Ga$_{4}$NbRu$_{5}$ [P4/mmm] | r2SCAN | volume of the unit cell 140.0 Å³ | number of atoms in the cell 10
CeCo2GeC [Cmcm] | r2SCAN | volume of the unit cell 280.4 Å³ | number of atoms in the cell 20